DFT results

According to Eliashberg theory (on r2SCAN's linear response, with PBEsol's spin-orbit correction), CaN2Ta [Fd-3m, cubic] has a coherence length without defects in r2SCAN, with any correction for spin-orbit coupling of 149 nm, a product of λ and the phonons' mean square energy in r2SCAN, with any correction for spin-orbit coupling of 974 meV² and a logarithmic mean energy of the phonons that couple in r2SCAN, with any correction for spin-orbit coupling of 28.1 meV.